Computed values

1. C18H4I4N4S4 (space group P-1): r2SCAN+D3(BJ) theoretical band gap 1.54 eV
2. RhTe6Cl3 (space group R-3c): r2SCAN+rVV10 mean Bader basin volume (Rh) 17.5 Å³, mean Bader basin volume (Te) 30.1 Å³, mean Bader basin volume (Cl) 30.7 Å³